Simulation summary

monoclinic Zr3BN5 (#10)
functional: DFT-r2SCAN
unit cell volume (Z = 2): 213.5 Å³

trigonal HgZn3S4 (#156)
functional: DFT-r2SCAN
unit cell volume: 168.2 Å³
number of formula units Z: 1
volume per atom: 21.03 Å³

double perovskite Tl2NiMnO6
functional: r2SCANh
unit cell volume: 216.2 Å³
number of formula units Z: 2

TlGaS2 (I4/mcm)
functional: DFT-r2SCAN
unit cell volume (16 atoms): 404.5 Å³